r2SCAN+rVV10 gives Mg₂BC [P6₃/mmc, hexagonal] a net magnetic moment per f.u. of 0.00 μ_B.
r2SCAN+rVV10 gives Cs₃In₂Bi₂ [Immm, orthorhombic] (remark: the magnetic order is undecided) a total magnetic moment of 0.33 μB per formula unit.
r²SCAN gives Pd₂Pt₄Si₃ [C2/m, monoclinic] a magnetic moment of 0.00 μB per formula unit.
r2SCAN+U gives Li₁₆Mn₇ZrTe₈O₄₈ [R3, rhombohedral] a net magnetic moment of 21.00 μB per formula unit.
r2SCAN+rVV10 predicts that CsNaTe [Pnma] has a net magnetic moment of 0.00 μB/formula unit.
r²SCAN gives WB6 [C2/m] a net magnetic moment of 0.00 μB per formula unit.
PBEsol gives Ba₅Sb₄Te₃ [P3̄m1, trigonal] a magnetic moment per formula unit of 0.00 μB.
r²SCAN predicts that ScTi₂N₂ [Immm, orthorhombic] has a total magnetic moment of 0.00 μB/formula unit.
r2SCAN+rVV10 gives CdTe [R3̄, rhombohedral] a total spin moment per formula unit of 0.00 μB.
r2SCAN+rVV10 gives Cs4BeBiSb [R3m] a magnetic moment per formula unit of 0.00 μB.
r²SCAN predicts that InGa₇As₈ [F4̄3m, cubic] has a net magnetic moment per f.u. of 0.00 μ_B.
r2SCAN+SOC predicts that Hf₂VRu [P4/mmm, tetragonal] (remark: not the ground state) has a total magnetic moment of 2.79 μB/formula unit.